Calculated properties

ordered In0.5Al0.5P (space group P-4m2, No. 115), vanadium atom occupying an In lattice site by the study of a defect in HSE06 (with r2SCAN's lattice and size correction) => defect's acceptor level by HSE06, above the valence-band top 1.66 eV, defect's deepest level by HSE06, from the nearer band edge 0.62 eV